DFT results

ZnMnCr2O6 [R3] | r²SCAN+U | formation energy relative to the convex hull 48 meV per atom | density ρ 5.45 g/cm³
Ac2SiBr2 [P-3m1] | r²SCAN+rVV10 | formation energy relative to the convex hull 0.0 meV per atom | atomization energy per atom 4.70 eV per atom | density ρ 5.91 g/cm³ | DFT+SOC formation energy -1.598 eV per atom
K2GeSe3 [C2/m] | r²SCAN+rVV10 | formation energy relative to the convex hull 5 meV per atom | atomization energy per atom 3.34 eV per atom | density ρ 3.46 g/cm³; vs measured: K2GeSe3 (triclinic, P-1): density 3.48 g/cm³ (directly measured density)
RbYMnTe3 [Cmcm] | r²SCAN+rVV10 | formation energy relative to the convex hull 0.0 meV per atom | atomization energy per atom 4.00 eV per atom | density ρ 4.94 g/cm³ | DFT+SOC formation energy -1.303 eV per atom
C5H4CdN10 [P-1] | r²SCAN+rVV10 | formation energy relative to the convex hull 318 meV per atom | atomization energy per atom 4.68 eV per atom | density ρ 2.37 g/cm³
EuTa2O6 [Pnma] | DFT (r2SCAN) | formation energy relative to the convex hull 0.0 meV per atom | atomization energy per atom 7.19 eV per atom | density ρ 8.67 g/cm³ | DFT+SOC formation energy -3.282 eV per atom
SrHgUBr6 [P-31c] | r²SCAN+rVV10 | formation energy relative to the convex hull 111 meV per atom | atomization energy per atom 3.55 eV per atom | density ρ 4.66 g/cm³ | DFT+SOC formation energy -1.565 eV per atom
C10H14GeN6O4 [C2/c] | r²SCAN+rVV10 | formation energy relative to the convex hull 299 meV per atom | atomization energy per atom 4.61 eV per atom | density ρ 1.70 g/cm³
Hg2Mn2SF6 [Fd-3m] | r²SCAN+U | formation energy relative to the convex hull 0.0 meV per atom | density ρ 6.54 g/cm³ | DFT+SOC formation energy -2.157 eV per atom
MnFeCl6 [C2/m] | r²SCAN+U+rVV10 | formation energy relative to the convex hull 52 meV per atom | density ρ 3.00 g/cm³
Th2(BO4)(PO4) [P21/c] | DFT (r2SCAN) | formation energy relative to the convex hull 0.0 meV per atom | atomization energy per atom 7.06 eV per atom | density ρ 7.73 g/cm³ | DFT+SOC formation energy -3.379 eV per atom; vs measured: density 7.82 g/cm³ (monoclinic, single crystal, calculated from X-ray cell)
Cs6PbS4 [P63mc] | r²SCAN+rVV10 | formation energy relative to the convex hull 0.0 meV per atom | atomization energy per atom 3.04 eV per atom | density ρ 4.35 g/cm³ | DFT+SOC formation energy -1.198 eV per atom
dipotassium dimolybdate [C2/m] | DFT (r2SCAN) | formation energy relative to the convex hull 32 meV per atom | atomization energy per atom 5.20 eV per atom | density ρ 2.86 g/cm³
Ac2RuO5 [I4/m] | DFT (r2SCAN) | formation energy relative to the convex hull 0.0 meV per atom | atomization energy per atom 6.23 eV per atom | density ρ 8.12 g/cm³ | DFT+SOC formation energy -2.784 eV per atom
FeP4O12 [P21] | r²SCAN+U | formation energy relative to the convex hull 93 meV per atom | density ρ 2.51 g/cm³
Sr8CuIn2 [C2/m] | DFT (r2SCAN) | formation energy relative to the convex hull 62 meV per atom | atomization energy per atom 2.30 eV per atom | density ρ 3.75 g/cm³